Simulation summary

Task: estimate the r²SCAN result for Ge3NdNi in Cmmm.
Answer: Nd 5d partial density of states at the Fermi level per eV per Nd atom 0.42, Ni 3d partial density of states at the Fermi level per eV per Ni atom 0.33, Ge 4s partial density of states at the Fermi level per eV per Ge atom 0.019 and Ge 4p partial density of states at the Fermi level per eV per Ge atom 0.15

Q: What does r²SCAN give for CRu2ScSi in Cmcm?
A: The Sc 3d partial density of states at the Fermi level per eV per Sc atom is 0.53, the Ru 4d partial density of states at the Fermi level per eV per Ru atom is 0.71, the Si 3p partial density of states at the Fermi level per eV per Si atom is 0.19 and the C 2p partial density of states at the Fermi level per eV per C atom is 0.16.

Task: estimate the r²SCAN result for InLa2Sn5 in Pbam.
Answer: La 5d partial density of states at the Fermi level per eV per La atom 0.38, La 4f partial density of states at the Fermi level per eV per La atom 0.19, In 5s partial density of states at the Fermi level per eV per In atom 0.068, In 5p partial density of states at the Fermi level per eV per In atom 0.29, Sn 5s partial density of states at the Fermi level per eV per Sn atom 0.060 and Sn 5p partial density of states at the Fermi level per eV per Sn atom 0.36

Task: estimate the r²SCAN result for BaCu2 in P6/mmm.
Answer: Ba 5d partial density of states at the Fermi level per eV per Ba atom 0.65 and Cu 3d partial density of states at the Fermi level per eV per Cu atom 0.052

Task: estimate the r²SCAN+rVV10 result for Bi4Rh3Sr2 in Fmmm.
Answer: Sr 4d partial density of states at the Fermi level per eV per Sr atom 0.16, Rh 4d partial density of states at the Fermi level per eV per Rh atom 0.60, Bi 6s partial density of states at the Fermi level per eV per Bi atom 0.019 and Bi 6p partial density of states at the Fermi level per eV per Bi atom 0.32

Q: What does r²SCAN give for Ta9W in P21/m?
A: The Ta 5d partial density of states at the Fermi level per eV per Ta atom is 0.95 and the W 5d partial density of states at the Fermi level per eV per W atom is 0.64.

Q: What does r²SCAN give for BaCaIn2Rh in P4/mmm?
A: The Ba 5d partial density of states at the Fermi level per eV per Ba atom is 1.37, the Ca 3d partial density of states at the Fermi level per eV per Ca atom is 0.16, the Rh 4d partial density of states at the Fermi level per eV per Rh atom is 0.52, the In 5s partial density of states at the Fermi level per eV per In atom is 0.024 and the In 5p partial density of states at the Fermi level per eV per In atom is 0.48.

Q: What does r²SCAN give for Ag2Au2Mg in C2/m?
A: The Ag 4d partial density of states at the Fermi level per eV per Ag atom is 0.038 and the Au 5d partial density of states at the Fermi level per eV per Au atom is 0.057.

Task: estimate the r²SCAN result for CuGaZn in Pnma.
Answer: Cu 3d partial density of states at the Fermi level per eV per Cu atom 0.079, Zn 3d partial density of states at the Fermi level per eV per Zn atom 0.010, Ga 4s partial density of states at the Fermi level per eV per Ga atom 0.057 and Ga 4p partial density of states at the Fermi level per eV per Ga atom 0.49

Q: What does r²SCAN give for Ca2N4PuU in P2/m?
A: The Ca 3d partial density of states at the Fermi level per eV per Ca atom is 0.097, the U 6d partial density of states at the Fermi level per eV per U atom is 0.062, the U 5f partial density of states at the Fermi level per eV per U atom is 0.30, the Pu 6d partial density of states at the Fermi level per eV per Pu atom is 0.12, the Pu 5f partial density of states at the Fermi level per eV per Pu atom is 0.79 and the N 2p partial density of states at the Fermi level per eV per N atom is 0.008.

Q: What does r²SCAN give for Ni3AlSi in C2/m?
A: The Ni 3d partial density of states at the Fermi level per eV per Ni atom is 0.47, the Al 3p partial density of states at the Fermi level per eV per Al atom is 0.25 and the Si 3p partial density of states at the Fermi level per eV per Si atom is 0.24.

Task: estimate the r²SCAN result for RuIrTe4 in P2/m.
Answer: Ru 4d partial density of states at the Fermi level per eV per Ru atom 0.82, Ir 5d partial density of states at the Fermi level per eV per Ir atom 0.73, Te 5s partial density of states at the Fermi level per eV per Te atom 0.096 and Te 5p partial density of states at the Fermi level per eV per Te atom 0.42

Task: estimate the r²SCAN+U result for Ag2F9FeRb3 in P-3m1.
Answer: Ag 4d partial density of states at the Fermi level per eV per Ag atom 0.82, Fe 3d partial density of states at the Fermi level per eV per Fe atom 0.015 and F 2p partial density of states at the Fermi level per eV per F atom 0.11

Task: estimate the r²SCAN result for Pt4Zn9Zr11 in Cmmm.
Answer: Zr 4d partial density of states at the Fermi level per eV per Zr atom 0.79, Pt 5d partial density of states at the Fermi level per eV per Pt atom 0.19 and Zn 3d partial density of states at the Fermi level per eV per Zn atom 0.010

Q: What does r²SCAN give for Pd5Pt5Y2 in Pmmm?
A: The Y 4d partial density of states at the Fermi level per eV per Y atom is 0.21, the Pd 4d partial density of states at the Fermi level per eV per Pd atom is 0.69 and the Pt 5d partial density of states at the Fermi level per eV per Pt atom is 0.86.

Task: estimate the r²SCAN result for ZrIrPtZn in I-4m2.
Answer: Zr 4d partial density of states at the Fermi level per eV per Zr atom 0.44, Ir 5d partial density of states at the Fermi level per eV per Ir atom 0.23, Pt 5d partial density of states at the Fermi level per eV per Pt atom 0.13 and Zn 3d partial density of states at the Fermi level per eV per Zn atom 0.009

Q: What does r²SCAN give for La8Ru2Zn in C2/m?
A: The La 5d partial density of states at the Fermi level per eV per La atom is 1.00, the La 4f partial density of states at the Fermi level per eV per La atom is 0.084, the Ru 4d partial density of states at the Fermi level per eV per Ru atom is 0.27 and the Zn 3d partial density of states at the Fermi level per eV per Zn atom is 0.015.

Q: What does r²SCAN give for La4GaCBi in Cmcm?
A: The La 5d partial density of states at the Fermi level per eV per La atom is 0.22, the La 4f partial density of states at the Fermi level per eV per La atom is 0.042, the Ga 4s partial density of states at the Fermi level per eV per Ga atom is 0.019, the Ga 4p partial density of states at the Fermi level per eV per Ga atom is 0.59, the C 2p partial density of states at the Fermi level per eV per C atom is 0.059 and the Bi 6s partial density of states at the Fermi level per eV per Bi atom is 0.006.

Task: estimate the r²SCAN result for AgCo2La2 in Cmmm.
Answer: La 5d partial density of states at the Fermi level per eV per La atom 0.61, La 4f partial density of states at the Fermi level per eV per La atom 0.061, Co 3d partial density of states at the Fermi level per eV per Co atom 0.33 and Ag 4d partial density of states at the Fermi level per eV per Ag atom 0.032

Task: estimate the r²SCAN result for FeNiPt6 in P4/mmm.
Answer: Fe 3d partial density of states at the Fermi level per eV per Fe atom 0.37, Ni 3d partial density of states at the Fermi level per eV per Ni atom 1.44 and Pt 5d partial density of states at the Fermi level per eV per Pt atom 0.81

Q: What does r²SCAN give for AlRu4Sc5 in P4/mmm?
A: The Sc 3d partial density of states at the Fermi level per eV per Sc atom is 0.45, the Ru 4d partial density of states at the Fermi level per eV per Ru atom is 0.41 and the Al 3p partial density of states at the Fermi level per eV per Al atom is 0.39.

Q: What does r²SCAN+rVV10 give for SeSnTe in Pmn21?
A: The Sn 5s partial density of states at the Fermi level per eV per Sn atom is 0.038, the Sn 5p partial density of states at the Fermi level per eV per Sn atom is 0.007, the Te 5s partial density of states at the Fermi level per eV per Te atom is 0.002, the Te 5p partial density of states at the Fermi level per eV per Te atom is 0.21 and the Se 4p partial density of states at the Fermi level per eV per Se atom is 0.061.

Task: estimate the r²SCAN result for Pt9Ga3B4 in P-62c.
Answer: Pt 5d partial density of states at the Fermi level per eV per Pt atom 0.24, Ga 4s partial density of states at the Fermi level per eV per Ga atom 0.090, Ga 4p partial density of states at the Fermi level per eV per Ga atom 0.22 and B 2p partial density of states at the Fermi level per eV per B atom 0.16

Task: estimate the r²SCAN result for MgRh3Sc2 in P4/mmm.
Answer: Sc 3d partial density of states at the Fermi level per eV per Sc atom 0.28 and Rh 4d partial density of states at the Fermi level per eV per Rh atom 0.20

Q: What does r²SCAN give for C5Zr8 in R-3m?
A: The Zr 4d partial density of states at the Fermi level per eV per Zr atom is 0.43 and the C 2p partial density of states at the Fermi level per eV per C atom is 0.055.

Task: estimate the r²SCAN result for CrRu5Si4 in P4/mmm.
Answer: Cr 3d partial density of states at the Fermi level per eV per Cr atom 0.81, Ru 4d partial density of states at the Fermi level per eV per Ru atom 0.27 and Si 3p partial density of states at the Fermi level per eV per Si atom 0.079

Task: estimate the r²SCAN result for OScTiZr2 in P4/mmm.
Answer: Sc 3d partial density of states at the Fermi level per eV per Sc atom 0.36, Zr 4d partial density of states at the Fermi level per eV per Zr atom 0.48, Ti 3d partial density of states at the Fermi level per eV per Ti atom 1.02 and O 2p partial density of states at the Fermi level per eV per O atom 0.017

Q: What does r²SCAN give for As3CuIr4La2 in P-4m2?
A: The La 5d partial density of states at the Fermi level per eV per La atom is 0.35, the La 4f partial density of states at the Fermi level per eV per La atom is 0.068, the Ir 5d partial density of states at the Fermi level per eV per Ir atom is 0.33, the Cu 3d partial density of states at the Fermi level per eV per Cu atom is 0.15, the As 4s partial density of states at the Fermi level per eV per As atom is 0.018 and the As 4p partial density of states at the Fermi level per eV per As atom is 0.17.

Q: What does r²SCAN give for Ca2SrZn6 in P6/mmm?
A: The Sr 4d partial density of states at the Fermi level per eV per Sr atom is 0.93, the Ca 3d partial density of states at the Fermi level per eV per Ca atom is 0.69 and the Zn 3d partial density of states at the Fermi level per eV per Zn atom is 0.006.

Task: estimate the r²SCAN+rVV10 result for EuAu2Cl8 in I422.
Answer: Eu 5d partial density of states at the Fermi level per eV per Eu atom 0.084, Eu 4f partial density of states at the Fermi level per eV per Eu atom 4.40, Au 5d partial density of states at the Fermi level per eV per Au atom 0.26 and Cl 3p partial density of states at the Fermi level per eV per Cl atom 0.12

Task: estimate the r²SCAN result for CaMnRh in P4/nmm.
Answer: Ca 3d partial density of states at the Fermi level per eV per Ca atom 0.26, Mn 3d partial density of states at the Fermi level per eV per Mn atom 0.17 and Rh 4d partial density of states at the Fermi level per eV per Rh atom 0.22

Task: estimate the r²SCAN result for Au2RhSr3 in Pnma.
Answer: Sr 4d partial density of states at the Fermi level per eV per Sr atom 0.53, Rh 4d partial density of states at the Fermi level per eV per Rh atom 0.64 and Au 5d partial density of states at the Fermi level per eV per Au atom 0.068